DFT results

Compound & Space group & Functional & Result \\
\hline
C₁₆H₁₄K₂N₆O₅ & C2, no. 5 & r2SCAN+rVV10 & 3p orbital population per K atom (occupied states) 6.0; mean energy of the filled potassium 3p states measured from the valence band edge -11.20 eV; 2p orbital population per C atom (occupied states) 2.7; mean energy of the filled carbon 2p states measured from the valence band edge -4.97 eV; 2p orbital population per O atom (occupied states) 4.8; mean energy of the filled oxygen 2p states measured from the valence band edge -2.72 eV \\
Cs₂InPuBr₆ & P2₁/c, no. 14 & r2SCAN+U & 5p orbital population per Cs atom (occupied states) 6.0; mean energy of the filled cesium 5p states measured from the valence band edge -7.77 eV; 5s orbital population per In atom (occupied states) 1.9; mean energy of the filled indium 5s states measured from the valence band edge -2.36 eV; 5p orbital population per In atom (occupied states) 0.8; 6d orbital population per Pu atom (occupied states) 1.9 \\
PdTe₂O₅ & C2/c, no. 15 & r2SCAN+rVV10 & 2p orbital population per O atom (occupied states) 4.9; mean energy of the filled oxygen 2p states measured from the valence band edge -3.97 eV \\
Y4Ag3Al & P4/mmm & DFT-r2SCAN & 4d orbital population per Y atom (occupied states) 2.1; normalized first moment of the occupied Y 4d projected density of states about EF -1.95 eV; 4d orbital population per Ag atom (occupied states) 9.7; normalized first moment of the occupied Ag 4d projected density of states about EF -5.25 eV; 3p orbital population per Al atom (occupied states) 2.3; normalized first moment of the occupied Al 3p projected density of states about EF -2.03 eV \\
AgCuF₅ & C2/m, no. 12 & r2SCAN+U+rVV10 & 4d orbital population per Ag atom (occupied states) 9.2; mean energy of the filled silver 4d states measured from the valence band edge -2.78 eV; 3d orbital population per Cu atom (occupied states) 8.7; mean energy of the filled copper 3d states measured from the valence band edge -5.70 eV; 2p orbital population per F atom (occupied states) 5.6; mean energy of the filled fluorine 2p states measured from the valence band edge -3.40 eV \\
C₁₁H₁₂N₂OS & P1̄, no. 2 & r2SCAN+rVV10 & 2p orbital population per N atom (occupied states) 3.7; mean energy of the filled nitrogen 2p states measured from the valence band edge -5.04 eV; 3p orbital population per S atom (occupied states) 3.8; mean energy of the filled sulfur 3p states measured from the valence band edge -3.31 eV \\
Nb₄InSnC₂ & P6̄m2, no. 187 & DFT-r2SCAN & 4d orbital population per Nb atom (occupied states) 4.1; normalized first moment of the occupied Nb 4d projected density of states about EF -3.18 eV; 5s orbital population per In atom (occupied states) 1.1; normalized first moment of the occupied In 5s projected density of states about EF -5.92 eV; 5p orbital population per In atom (occupied states) 2.1; normalized first moment of the occupied In 5p projected density of states about EF -3.16 eV \\
RbLi₂(NH₂)₃ & Cmcm, no. 63 & r2SCAN+rVV10 & 4p orbital population per Rb atom (occupied states) 6.0; mean energy of the filled rubidium 4p states measured from the valence band edge -10.95 eV; 2p orbital population per N atom (occupied states) 4.5; mean energy of the filled nitrogen 2p states measured from the valence band edge -3.01 eV; 1s orbital population per H atom (occupied states) 0.4; mean energy of the filled hydrogen 1s states measured from the valence band edge -6.16 eV \\